DFT results

When a (10-11)-oriented AlTi6Si surface (P-6m2, hexagonal) (top layer TiSi, then TiAl) is calculated with r2SCAN meta-GGA, the work function is 3.9 eV.

When a (010)-oriented BiIn4 surface (C2/m, monoclinic) (4.7 Å thick film) is calculated with r2SCAN meta-GGA (remark: doubtful), the work function is 4.4 eV.

We ran r2SCAN+rVV10 on the (001) surface of Y5SbTe5 (C2/m) (ending in YTe over YTe and YSb) and found that its work function is 2.8 eV.

When the (10-10) surface of SrGaGe (P63/mmc) (ending in half a plane of Sr over GaGe) is calculated with r2SCAN meta-GGA, the work function is 3.2 eV.

We ran r2SCAN meta-GGA on a (11-21)-oriented RhMnAs surface (P-62m, hexagonal) (top layer 2 As, then 2 Mn) and found that its work function is 4.5 eV.

When a (0001)-oriented Ir3ScB4 surface (P63/m, hexagonal) (top layer B, then ScIr3B3) is calculated with r2SCAN meta-GGA, the work function is 5.0 eV.

We ran HSE06 hybrid DFT on a (110)-oriented Cu4Pt surface (I4/mmm, tetragonal) (5.8 Å thick film) and found that its work function is 4.9 eV.

When a (21-30)-oriented Cu2Ni3La surface (P6/mmm, hexagonal) (non-spin-polarized) is calculated with DFT (PBEsol), the work function is 3.6 eV.

We ran r2SCAN meta-GGA on a (112)-oriented Bi2Mn3Sr2O2 surface (I4/mmm, tetragonal) (top layer a half layer of Mn, then Sr) and found that its work function is 3.1 eV.

We ran r2SCAN meta-GGA on the (0001) surface of D019 Fe3Ga (P63/mmc) (ending in Fe3Ga over Fe3Ga) and found that its work function is 4.8 eV.

We ran r2SCAN meta-GGA on a (110)-oriented Zn23Y6 surface (Fm-3m, cubic) (top layer Y2Zn11, then 2 Zn) and found that its work function is 4.0 eV.

When a (10-11)-oriented RuCoSrO6 surface (P312, trigonal) (top layer 2 O, then Co) is calculated with r2SCAN+U, the work function is 6.1 eV.